According to r2SCAN+rVV10 with HSE06 band edges, Ba$_{2}$Nb$_{5}$O$_{9}$(001) [P4/mmm]/BeTe(100) [F$\bar{4}$3m], lattice match 2 (remark: this method failed a lab check: a barrier's change between two metals on one substrate) has an electron barrier height of 0.871 eV and a hole barrier height of 1.51 eV.